Calculated properties

Hf2TcB2 (P4/mbm) | r2SCAN | net magnetic moment: 0.00 μB per formula unit
CuTlF4 (R-3m) | PBE | net magnetic moment: 0.42 μB per formula unit
CoPd2PtNi4 (P4/mmm) | AM05+SOC (remark: another spin order may be lower) | net magnetic moment: 5.52 μB per formula unit
Cs4Mn3(AsF6)F9 (P4/nmm) | r²SCAN+U | net magnetic moment: 0.00 μB per formula unit